DFT results

With r²SCAN, we obtain for SrAgIn6 [P4/mmm] an Ag 4d orbital occupancy per atom of 9.7, a DOS-weighted average of E − E_F over occupied Ag 4d states of -5.51 eV, an In 5s orbital occupancy per atom of 1.1, a DOS-weighted average of E − E_F over occupied In 5s states of -5.83 eV, an In 5p orbital occupancy per atom of 2.2 and a DOS-weighted average of E − E_F over occupied In 5p states of -3.11 eV.

With r²SCAN, we obtain for wurtzstannite Cu2ZnSiSe4 an E_hull of 4 meV/atom, a cohesive energy (E_coh) of 3.49 eV atom⁻¹ and a D_calc of 5.27 g/cm³. When it is measured, the density is 5.25 g/cm³.

With LDA, we obtain for CH4N2Se [P4/nmm] (remark: doubtful: it relaxed to a cell whose proportions differ from the given one's by over 8%) an average volume per atom of 10.6 Å^3/atom.

Calculations on a B vacancy in Sr3B2S6 [C2/c] with HSE06 yield an ε(+/−) − E_v of 1.65 eV, an E_c − ε(+/−) of 1.65 eV, an ε(−/3−) − E_v of 2.59 eV and an E_c − ε(−/3−) of 0.71 eV.

Calculations on a (001)-oriented surface of LaPdGa6 [P4/mmm] (a half-occupied layer of La termination above Ga) with r²SCAN yield an electron work function of 3.29 eV.

With r2SCAN+rVV10, we obtain for ordered AgTe0.5S1.5 [Cc] a shear modulus of 12 GPa and an elastic modulus of 32 GPa.

Calculations on ordered Fe2CoSn0.5Si0.5 [P-4m2] with r2SCAN+SOC yield a MAE density of 0.27 MJ/m³, an anisotropy energy E_ani of 0.028 meV per magnetic atom, a μ₀H_K of 0.48 T, a magnetic hardness parameter κ of 0.41, a BH_max limit of 368 kJ/m³ and a spin magnetisation of 1.45 T.

With r²SCAN, we obtain for Rh6Zn5Sb [Immm] a bulk modulus of 194 GPa.